triclinic Re4PS8Br2 in No. 2 by r2SCAN+rVV10 => unit cell volume (Z = 2) 659.1 Å³
tetragonal Cr3NAs in No. 140 by r2SCAN meta-GGA => unit cell volume (20 atoms) 228.5 Å³, volume per atom 11.43 Å³
rhombohedral AuAsS2 in No. 148 by r2SCAN+rVV10 => unit cell volume (hexagonal axes) 1529 Å³, number of atoms in the cell 72
tetragonal SrCa2Al in No. 123 by SevenNet-0 (machine-learned potential) => unit cell volume 148.2 Å³, number of formula units Z 1
trigonal GaAl2P3 in No. 156 by r2SCAN meta-GGA => unit cell volume (Z = 1) 123.5 Å³
VO2 in P63/mmc by r2SCAN+rVV10 => unit cell volume (Z = 2) 61.26 Å³, volume per atom 10.21 Å³
trigonal MgHg2ZnS4 in No. 156 by DFT (PBEsol) => unit cell volume 184.9 Å³, number of formula units Z 1, volume per atom 23.11 Å³
InGa2ScN4 in P3m1 by DFT (PBEsol) => unit cell volume (8 atoms) 104.7 Å³, volume per atom 13.09 Å³
trigonal MgLaNi2P2 in No. 164 by HSE12s => unit cell volume (Z = 1) 94.69 Å³
Pr3RhTe4 in I-42d by r2SCAN+rVV10 => unit cell volume 916.2 Å³, number of atoms in the cell 32
trigonal Ta2N in No. 164 by DFT (PBE) => unit cell volume 40.73 Å³, number of formula units Z 1
rhombohedral LiScPb2O6 in No. 146 by r2SCAN meta-GGA => unit cell volume (hexagonal axes) 378.2 Å³, number of formula units Z 3, volume per atom 12.61 Å³
6H-SiC in P63mc by SevenNet-l3i5 (machine-learned potential) => unit cell volume (Z = 6) 125.9 Å³
orthorhombic Au2Ag6As in No. 71 by BEEF-vdW => unit cell volume 336.4 Å³, number of atoms in the cell 18
trigonal Ti3W3C4 in No. 156 by HSE06 hybrid DFT => unit cell volume (Z = 1) 120.9 Å³
rhombohedral ordered Sn0.4Si0.6C in No. 160 by DFT (PBEsol) => unit cell volume (hexagonal axes, 30 atoms) 387.7 Å³
orthorhombic As in No. 64 by DFT-LDA => unit cell volume (8 atoms) 174.1 Å³, volume per atom 21.77 Å³
orthorhombic SrSn2O3 in No. 54 by optB86b-vdW => unit cell volume 546.7 Å³, number of atoms in the cell 24
hexagonal NiAuO2 in No. 194 by r2SCAN+rVV10 => unit cell volume 90.00 Å³, number of atoms in the cell 8
rhombohedral Hf3ZrCN2 in No. 160 by DFT (PBEsol) => unit cell volume (hexagonal axes) 282.1 Å³, number of formula units Z 3, volume per atom 13.43 Å³
orthorhombic K5RbS6 in No. 38 by PET-MAD-S 1.6 (machine-learned potential) => unit cell volume (24 atoms) 747.0 Å³
rhombohedral CdGeN2 in No. 166 by PBE+D3(BJ) => unit cell volume (hexagonal axes) 135.3 Å³, number of formula units Z 3
orthorhombic GaB4N3P2 in No. 44 by vdW-DF-cx => unit cell volume 188.9 Å³, number of formula units Z 2
BeCdGe2Bi4 in I-4 by r2SCAN meta-GGA => unit cell volume 502.5 Å³, number of formula units Z 2
MgSn2As2 in C2/m by HSE06 hybrid DFT => unit cell volume (Z = 2) 240.9 Å³, volume per atom 24.09 Å³
HfTi3Zn2 in P4mm by DFT-LDA => unit cell volume 95.90 Å³, number of atoms in the cell 6
cubic BiGa in No. 225 by PET-OMAD-S (machine-learned potential) => unit cell volume (8 atoms) 203.7 Å³, volume per atom 25.46 Å³
BeZn3S4 in P-43m by DFT-LDA => unit cell volume 138.3 Å³, number of atoms in the cell 8, volume per atom 17.29 Å³
tetragonal CdF2 in No. 136 by r2SCAN meta-GGA => unit cell volume (Z = 2) 91.56 Å³, volume per atom 15.26 Å³
orthorhombic Rb2GeAs2 in No. 72 by HSE06 hybrid DFT => unit cell volume (20 atoms) 681.1 Å³
cubic IrPt6ZnSi4 in No. 215 by OFR2 => unit cell volume (12 atoms) 182.8 Å³
orthorhombic Cd3Se2Te in No. 44 by DFT (PBEsol) => unit cell volume 360.3 Å³, number of atoms in the cell 12